First-principles data

LuNi4P2 [P42/mnm, #136] by r2SCAN meta-GGA => mean atoms-in-molecules (AIM) basin volume for Lu 12.8 Å^3, mean atoms-in-molecules (AIM) basin volume for Ni 11.0 Å^3, mean atoms-in-molecules (AIM) basin volume for P 15.0 Å^3